formula & symmetry & method & remark & result \\
\hline
Si2Se & Cmcm & HSE06 + spin-orbit coupling & - & σ/τ (undoped, 300 K) 0.00016 ×10¹⁸ per Ω m s; σ/τ (undoped, 600 K) 0.050 ×10¹⁸ per Ω m s; σ/τ (undoped, 900 K) 0.41 ×10¹⁸ per Ω m s \\
Ga2AuCuS4 & I-4 & HSE06 + spin-orbit coupling & - & conductivity-to-relaxation-time ratio (undoped, a direction, 900 K) 0.00034 ×10¹⁸ per Ω m s; intrinsic σ/τ along c at 900 K 0.00035 ×10¹⁸ per Ω m s \\
ZnCu2SiSe4 & Pmn2_1 & r2SCAN + spin-orbit coupling & The undoped crystal's own electrons and holes change the coefficient by 10 μV/K or more up to 10¹⁸ per cm³ at 900 K, and the second set's often at heavier doping and lower temperature too. Those values hang on the gap, and on giving electrons and holes the same relaxation time. r2SCAN usually makes a gap too narrow. HSE06 gives these bands a gap of 1.64 eV & σ/τ (undoped, 600 K) 0.00057 ×10¹⁸ per Ω m s; σ/τ (undoped, 900 K) 0.020 ×10¹⁸ per Ω m s \\
PtIn8O8 & Fm-3m & r2SCAN + spin-orbit coupling & The undoped crystal's own electrons and holes change the coefficient by 10 μV/K or more up to 10¹⁸ per cm³ at 900 K, and the second set's often at heavier doping and lower temperature too. Those values hang on the gap, and on giving electrons and holes the same relaxation time. r2SCAN usually makes a gap too narrow. HSE06 gives these bands a gap of 1.66 eV & σ/τ (undoped, 900 K) 0.023 ×10¹⁸ per Ω m s \\
ordered RuSb0.5As1.5 & Pm & HSE06 + spin-orbit coupling & - & σ/τ (undoped, 300 K) 8.2e-06 ×10¹⁸ per Ω m s; σ/τ (undoped, 600 K) 0.015 ×10¹⁸ per Ω m s; σ/τ (undoped, 900 K) 0.24 ×10¹⁸ per Ω m s \\
Ba2Sn & Pnma & HSE06 + spin-orbit coupling & - & conductivity-to-relaxation-time ratio (undoped, a direction, 300 K) 0.00041 ×10¹⁸ per Ω m s; conductivity-to-relaxation-time ratio (undoped, a direction, 600 K) 0.046 ×10¹⁸ per Ω m s; conductivity-to-relaxation-time ratio (undoped, a direction, 900 K) 0.32 ×10¹⁸ per Ω m s; undoped conductivity σ along lattice vector b divided by scattering time τ at 300 K 0.0016 ×10¹⁸ per Ω m s; undoped conductivity σ along lattice vector b divided by scattering time τ at 600 K 0.15 ×10¹⁸ per Ω m s; undoped conductivity σ along lattice vector b divided by scattering time τ at 900 K 0.86 ×10¹⁸ per Ω m s \\
AlTe & P6_3/mmc & HSE06 + spin-orbit coupling & - & σ/τ (undoped, 900 K) 0.0021 ×10¹⁸ per Ω m s \\
Cu2HgSiTe3S & Cm & r2SCAN + spin-orbit coupling & The undoped crystal's own electrons and holes change the coefficient by 10 μV/K or more up to 10¹⁸ per cm³ at 300 K, up to 10¹⁹ at 600 K and up to 10²⁰ at 900 K, and the second set's often at heavier doping and lower temperature too. Those values, of which some even have their sign reversed, hang on the gap, and on giving electrons and holes the same relaxation time. r2SCAN usually makes a gap too narrow. HSE06 gives these bands a gap of 0.70 eV & σ3/τ (undoped, 300 K) 0.017 ×10¹⁸ per Ω m s; σ3/τ (undoped, 600 K) 0.28 ×10¹⁸ per Ω m s; σ3/τ (undoped, 900 K) 0.97 ×10¹⁸ per Ω m s \\
CuLaBaTeSe2 & Cmcm & r2SCAN + spin-orbit coupling & The undoped crystal's own electrons and holes change the coefficient by 10 μV/K or more up to 10¹⁸ per cm³ at 900 K, and the second set's often at heavier doping and lower temperature too. Those values hang on the gap, and on giving electrons and holes the same relaxation time. r2SCAN usually makes a gap too narrow. HSE06 gives these bands a gap of 1.56 eV & σ/τ (undoped, 600 K) 4.3e-05 ×10¹⁸ per Ω m s; σ/τ (undoped, 900 K) 0.0038 ×10¹⁸ per Ω m s \\
Pt3CaO6 & Cmmm & HSE06 + spin-orbit coupling & - & conductivity-to-relaxation-time ratio (undoped, a direction, 600 K) 0.00029 ×10¹⁸ per Ω m s; conductivity-to-relaxation-time ratio (undoped, a direction, 900 K) 0.010 ×10¹⁸ per Ω m s; undoped conductivity σ along lattice vector b divided by scattering time τ at 600 K 0.00036 ×10¹⁸ per Ω m s; undoped conductivity σ along lattice vector b divided by scattering time τ at 900 K 0.014 ×10¹⁸ per Ω m s; intrinsic σ/τ along c at 600 K 0.0032 ×10¹⁸ per Ω m s; intrinsic σ/τ along c at 900 K 0.14 ×10¹⁸ per Ω m s \\
NbSeBr3 & P2/c & r2SCAN + spin-orbit coupling & The undoped crystal's own electrons and holes change the coefficient by 10 μV/K or more up to 10¹⁹ per cm³ at 900 K, and the second set's often at heavier doping and lower temperature too. Those values hang on the gap, and on giving electrons and holes the same relaxation time. r2SCAN usually makes a gap too narrow. HSE06 gives these bands a gap of 1.68 eV & ratio of electrical conductivity to relaxation time along the highest-conductivity axis at 600 K without doping 0.00084 ×10¹⁸ per Ω m s; ratio of electrical conductivity to relaxation time along the highest-conductivity axis at 900 K without doping 0.029 ×10¹⁸ per Ω m s; second-highest principal conductivity over scattering time at 600 K without doping 0.00041 ×10¹⁸ per Ω m s; second-highest principal conductivity over scattering time at 900 K without doping 0.014 ×10¹⁸ per Ω m s; σ3/τ (undoped, 600 K) 0.00015 ×10¹⁸ per Ω m s; σ3/τ (undoped, 900 K) 0.0049 ×10¹⁸ per Ω m s \\
La2AuP2O & C2/m & HSE06 + spin-orbit coupling & - & σ/τ (undoped, 300 K) 0.081 ×10¹⁸ per Ω m s; σ/τ (undoped, 600 K) 1.2 ×10¹⁸ per Ω m s; σ/τ (undoped, 900 K) 3.7 ×10¹⁸ per Ω m s \\
MgCaBaAsP & Cmc2_1 & r2SCAN + spin-orbit coupling & The undoped crystal's own electrons and holes change the coefficient by 10 μV/K or more up to 10¹⁸ per cm³ at 900 K, and the second set's often at heavier doping and lower temperature too. Those values hang on the gap, and on giving electrons and holes the same relaxation time. r2SCAN usually makes a gap too narrow. HSE06 gives these bands a gap of 1.29 eV & conductivity-to-relaxation-time ratio (undoped, a direction, 600 K) 0.00026 ×10¹⁸ per Ω m s; conductivity-to-relaxation-time ratio (undoped, a direction, 900 K) 0.014 ×10¹⁸ per Ω m s; undoped conductivity σ along lattice vector b divided by scattering time τ at 600 K 5.6e-05 ×10¹⁸ per Ω m s; undoped conductivity σ along lattice vector b divided by scattering time τ at 900 K 0.0027 ×10¹⁸ per Ω m s; intrinsic σ/τ along c at 600 K 0.00020 ×10¹⁸ per Ω m s; intrinsic σ/τ along c at 900 K 0.010 ×10¹⁸ per Ω m s \\
Cu2ZnSiSe2S2 & C2 & r2SCAN + spin-orbit coupling & - & σ/τ (undoped, 900 K) 0.0039 ×10¹⁸ per Ω m s \\
SrTa2N4 & Cmcm & r2SCAN + spin-orbit coupling & The undoped crystal's own electrons and holes change the coefficient by 10 μV/K or more up to 10¹⁸ per cm³ at 600 K and up to 10¹⁹ at 900 K, and the second set's often at heavier doping and lower temperature too. Those values, of which some even have their sign reversed, hang on the gap, and on giving electrons and holes the same relaxation time. r2SCAN usually makes a gap too narrow. HSE06 gives these bands a gap of 1.15 eV & σ/τ (undoped, 300 K) 1.2e-05 ×10¹⁸ per Ω m s; σ/τ (undoped, 600 K) 0.018 ×10¹⁸ per Ω m s; σ/τ (undoped, 900 K) 0.26 ×10¹⁸ per Ω m s \\
BiMgSr2Sb & Cmc2_1 & HSE06 + spin-orbit coupling & - & σ/τ (undoped, 600 K) 0.00084 ×10¹⁸ per Ω m s; σ/τ (undoped, 900 K) 0.027 ×10¹⁸ per Ω m s \\
In2Bi4S9 & P-3c1 & HSE06 + spin-orbit coupling & - & conductivity-to-relaxation-time ratio (undoped, a direction, 600 K) 0.00082 ×10¹⁸ per Ω m s; conductivity-to-relaxation-time ratio (undoped, a direction, 900 K) 0.024 ×10¹⁸ per Ω m s \\
Cd2SeS & P3m1 & HSE06 + spin-orbit coupling & - & σ/τ (undoped, 900 K) 0.00018 ×10¹⁸ per Ω m s \\
Cs2Pt3Se4 & Fmmm & r2SCAN + spin-orbit coupling & - & conductivity-to-relaxation-time ratio (undoped, a direction, 900 K) 0.0014 ×10¹⁸ per Ω m s; undoped conductivity σ along lattice vector b divided by scattering time τ at 900 K 0.0012 ×10¹⁸ per Ω m s; intrinsic σ/τ along c at 900 K 0.0011 ×10¹⁸ per Ω m s \\
CuNaSe & P4/nmm & r2SCAN + spin-orbit coupling & The undoped crystal's own electrons and holes change the coefficient by 10 μV/K or more up to 10¹⁸ per cm³ at 600 K and up to 10¹⁹ at 900 K, and the second set's often at heavier doping and lower temperature too. Those values, of which some even have their sign reversed, hang on the gap, and on giving electrons and holes the same relaxation time. r2SCAN usually makes a gap too narrow. HSE06 gives these bands a gap of 1.16 eV & conductivity-to-relaxation-time ratio (undoped, a direction, 300 K) 6.1e-05 ×10¹⁸ per Ω m s; conductivity-to-relaxation-time ratio (undoped, a direction, 600 K) 0.034 ×10¹⁸ per Ω m s; conductivity-to-relaxation-time ratio (undoped, a direction, 900 K) 0.35 ×10¹⁸ per Ω m s; intrinsic σ/τ along c at 300 K 4e-05 ×10¹⁸ per Ω m s; intrinsic σ/τ along c at 600 K 0.023 ×10¹⁸ per Ω m s; intrinsic σ/τ along c at 900 K 0.25 ×10¹⁸ per Ω m s \\
OsSbSe & P2_1/c & HSE06 + spin-orbit coupling & - & ratio of electrical conductivity to relaxation time along the highest-conductivity axis at 900 K without doping 0.00077 ×10¹⁸ per Ω m s; second-highest principal conductivity over scattering time at 900 K without doping 0.00070 ×10¹⁸ per Ω m s; σ3/τ (undoped, 900 K) 0.00039 ×10¹⁸ per Ω m s \\
Pd3S & Cmcm & r2SCAN + spin-orbit coupling & The undoped crystal's own electrons and holes change the coefficient by 10 μV/K or more up to 10²¹ per cm³ at 300 K, up to 10²¹ at 600 K and up to 10²¹ at 900 K, and the second set's often at heavier doping and lower temperature too. Those values, of which some even have their sign reversed, hang on the overlap, and on giving electrons and holes the same relaxation time. r2SCAN can close a real gap. HSE06 gives these bands no gap & conductivity-to-relaxation-time ratio (undoped, a direction, 300 K) 250 ×10¹⁸ per Ω m s; conductivity-to-relaxation-time ratio (undoped, a direction, 600 K) 250 ×10¹⁸ per Ω m s; conductivity-to-relaxation-time ratio (undoped, a direction, 900 K) 250 ×10¹⁸ per Ω m s; undoped conductivity σ along lattice vector b divided by scattering time τ at 300 K 77 ×10¹⁸ per Ω m s; undoped conductivity σ along lattice vector b divided by scattering time τ at 600 K 97 ×10¹⁸ per Ω m s; undoped conductivity σ along lattice vector b divided by scattering time τ at 900 K 120 ×10¹⁸ per Ω m s \\
antiperovskite SnSr3O & - & r2SCAN + spin-orbit coupling & The undoped crystal's own electrons and holes change the coefficient by 10 μV/K or more up to 10¹⁹ per cm³ at 300 K, up to 10¹⁹ at 600 K and up to 10²⁰ at 900 K, and the second set's often at heavier doping and lower temperature too. Those values hang on the gap, and on giving electrons and holes the same relaxation time. r2SCAN usually makes a gap too narrow. HSE06 gives these bands no gap & σ/τ (undoped, 300 K) 0.99 ×10¹⁸ per Ω m s; σ/τ (undoped, 600 K) 2.7 ×10¹⁸ per Ω m s; σ/τ (undoped, 900 K) 5.0 ×10¹⁸ per Ω m s \\
wurtzite-stannite ZnCu2GeS4 & - & r2SCAN + spin-orbit coupling & The undoped crystal's own electrons and holes change the coefficient by 10 μV/K or more up to 10¹⁸ per cm³ at 900 K, and the second set's often at heavier doping and lower temperature too. Those values hang on the gap, and on giving electrons and holes the same relaxation time. r2SCAN usually makes a gap too narrow. HSE06 gives these bands a gap of 1.77 eV & σ/τ (undoped, 600 K) 0.00062 ×10¹⁸ per Ω m s; σ/τ (undoped, 900 K) 0.021 ×10¹⁸ per Ω m s \\